Computed values

Bi1.917Eu0.083Te3 in R-3m, random alloy / r2SCAN+rVV10 / average Bi–Te bond length: 3.16 angstrom / average Eu–Te bond length: 3.19 angstrom
ordered BeSn$_{0.5}$Si$_{0.5}$Sb$_2$ in #82, temperature: 300, mass of: Sb, mass: 74.9 / Boltzmann equation in r2SCAN, with Sb's mass set to 74.9 / κ$_l$,avg (300 K, BTE, r2SCAN, mass of one element modified): 25.38 W m⁻¹ K⁻¹ / lattice thermal conductivity along the most conductive direction at 300 K (BTE, r2SCAN, atomic mass of one element changed): 27.80 W m⁻¹ K⁻¹ / minimum over directions of the lattice thermal conductivity κ$_l$ at 300 K from r2SCAN Boltzmann transport with mass substitution on one element: 20.54 W m⁻¹ K⁻¹ / lattice thermal conductivity anisotropy κ$_{max}$/κ$_{min}$ at 300 K with one element's mass changed (BTE, r2SCAN): 1.35 / mean phonon thermal conductivity of the isotopically pure crystal at 300 K from the Boltzmann transport equation in r2SCAN, with the mass of one element altered: 27.29 W m⁻¹ K⁻¹ / mean phonon Γ/ω at 300 K (r2SCAN BTE, atomic mass of one species altered): 0.36 %
double perovskite Sr$_2$AlTaO$_6$ in #225 / DFT-LDA / CBM effective mass: 0.74 m_0
Ni2PdSn in Cmcm / DFT (PBEsol) / wavenumber of the lowest-lying optical phonon at the Brillouin zone centre (negative if imaginary): 63.93 cm-1 / λ$_e$-ph: 0.198 / mean free path of electrons at 300 K: 12.52 nm
a-Si$_{0.88}$Al$_{0.12}$O$_x$N$_y$ (N/(N+O) = 0.69) / r2SCAN+rVV10 (remark: a learned potential made the glass) / density (d): 2.957 g/cm^3 / E: 211.362 GPa / ⟨CN_cation⟩: 4.053 / average distance between bonded atoms: 1.730 angstrom / ΔE$_f$: -1.613 eV/atom
Ga3 Ir2 La2 in #12 / DFT (r2SCAN) / C$_{44}$: 66.3 GPa / C$_{55}$: 48.0 GPa / C$_{66}$: 19.6 GPa / C$_{15}$: 4.3 GPa / C$_{25}$: -5.8 GPa / C$_{35}$: 21.4 GPa
crystalline HfTaN$_2$/amorphous ZrO$_2$ interface, with 7 O/nm² at the interface / r2SCAN with HSE06 band edges (remark: a learned potential made the glass; doubtful) / E$_F$ − E$_v$ at the interface: 3.747 eV
P1 Ra1 Rh1 in #198 / DFT (r2SCAN) / enthalpy of formation: -0.99 eV/atom
Ga4 La1 Pt3 in #123 / DFT (r2SCAN) / reflectance at 450 nm: 40 % / reflectance at 550 nm: 51 % / reflectance at 633 nm: 69 % / reflectance at 650 nm: 71 %
Pt1 S4 Se2 Te2 Ti3 in #1 / rVV10 / wavenumber of the lowest-lying optical phonon at the Brillouin zone centre (negative if imaginary): 49.76 cm-1
YRh2 on ZnO(0001) / r2SCAN with HSE06 band edges (remark: this method failed its lab check) / E$_c$ − E$_F$ at the interface: -1.53 eV / E$_F$ − E$_v$ at the interface: 4.02 eV
ordered Hg$_{0.5}$Zn$_{0.5}$Te in #33 / r2SCAN+rVV10 / C$_{11}$: 72.5 GPa / C$_{12}$: 38.1 GPa / C$_{13}$: 28.5 GPa / C$_{22}$: 73.1 GPa / C$_{23}$: 28.9 GPa / C$_{33}$: 89.5 GPa
KYCdSe3 in Cmcm / r2SCAN+rVV10 / main component V$_{zz}$ of the EFG tensor at K: -0.144 ×10²¹ V/m² / (V$_{xx}$ − V$_{yy}$)/V$_{zz}$ at the K site: 0.89 / K quadrupolar coupling constant C$_Q$ (absolute value): 0.210 MHz / highest pure quadrupole resonance frequency of potassium: 0.118 MHz / main component V$_{zz}$ of the EFG tensor at Y: 4.99 ×10²¹ V/m² / (V$_{xx}$ − V$_{yy}$)/V$_{zz}$ at the Y site: 0.25
Al1 Ga2 Ti1 in #139 / DFT (PBEsol) / Debye temperature from elastic wave velocities: 510.2 K
B6 Nb2 Ti1 in #191 / DFT (r2SCAN) / average volume per atom: 9.0 Å^3/atom
K1 Na2 P1 in #59 / DFT (PBEsol) / average volume per atom: 27.5 Å^3/atom
Mn3 Si1 Ta2 in #194 / DFT (r2SCAN) / average volume per atom: 13.5 Å^3/atom
C$_{16}$H$_{22}$Cl$_2$N$_2$O$_6$PdS$_2$ in #2 / r2SCAN+rVV10 / ⟨V$_{Bader}$⟩(N): 12.2 Å³ / ⟨V$_{Bader}$⟩(H): 5.8 Å³ / ⟨V$_{Bader}$⟩(Pd): 18.5 Å³ / ⟨V$_{Bader}$⟩(C): 9.7 Å³ / ⟨V$_{Bader}$⟩(O): 18.1 Å³ / ⟨V$_{Bader}$⟩(S): 15.4 Å³
As6 Ca3 Sc2 Zr1 in #12 / DFT (r2SCAN) / average volume per atom: 23.3 Å^3/atom
zircon-type HfSiO$_4$, O-vacancy-assisted migration of O-site N, 1+ charge state / RPA+ on HSE06's orbitals (remark: In r2SCAN a form with the empty site further from the guest, or the host further rearranged, lies up to 0.4 eV below the lowest compact form; this method missed its lab check) / migration energy barrier in the [1 0 0] direction: 2.26 eV
Ba1 Mg2 Sb2 in #139 / r2SCAN+rVV10 / distance to the convex hull: 37 meV per atom / cohesive energy: 3.21 eV/atom / theoretical density: 4.68 g/cm^3 / ΔE$_f$ with SOC: -0.921 eV/atom [measured: Ba1 Mg2 Sb2 (Al2CaSi2 type, P-3m1): density 4.47 g/cm³ (X-ray density)]
Br2 Cs1 F11 in #140 / r2SCAN with spin–orbit coupling / SOC-corrected r2SCAN band gap: 3.48 eV
Fe4 Ni1 Pt1 in #47 / hybrid DFT (HSE06) / magnetization M: 2.23 μ_B/atom
Y2W3O12 in C2/c / r2SCAN0 (remark: without LO-TO splitting) / highest-frequency Γ mode without LO–TO splitting: 1043 cm-1